Computed values

| compound | space group | system | functional | result |
|---|---|---|---|---|
| Ta6VMo5 | Immm | - | r²SCAN | sizes of spin moments (with spin-orbit coupling, V) 1.56 μB |
| orthorhombic CaIn2S4 | Cccm | holes | r2SCAN + spin-orbit coupling | highest power factor over relaxation time (300 K) 15 ×10¹⁰ W/(m K² s); highest power factor over relaxation time (600 K) 31 ×10¹⁰ W/(m K² s); highest power factor over relaxation time (900 K) 45 ×10¹⁰ W/(m K² s) |
| rhombohedral LuSF | R-3m | - | PBEsol | lowest optical phonon at the zone centre (negative if imaginary) 44.79 cm⁻¹; mean electronic relative permittivity 5.194; long-wavelength refractive index (mean over directions) 2.279; birefringence (extraordinary less ordinary index) 0.012 |
| columbite-type CaNb2O6(100)/cubic ZnSe(110) interface | - | - | r2SCAN+rVV10 with HSE06 band edges | valence offset (film less substrate) -1.89 eV; conduction offset (film less substrate) 1.05 eV |
| Sr2As2O7 | C2/m | - | r2SCAN + spin-orbit coupling | valence spin splitting 0.00 meV; valence spin splitting coefficient α 0.00 eV Å; conduction spin splitting 0.00 meV; conduction spin splitting coefficient α 0.00 eV Å |
| tetragonal Pb3Zn2Te5 | I-4m2 | with the lattice vectors of Hg3Zn2Te5 | r²SCAN | lowest optical phonon at the zone centre (negative if imaginary) -54.12 cm⁻¹ |
| Ba4Zr3O10 | I4/mmm | - | r²SCAN | electronic permittivity 4.33; ionic permittivity 36.5; refractive index 2.08; birefringence 0.009; reflectance below the gap 0.123; electronic polarisability 33.6 Å³ per formula unit |
| triclinic C16H6Cl14Si2 | P-1 | - | r2SCAN+rVV10 | energy of formation -0.4 eV/atom |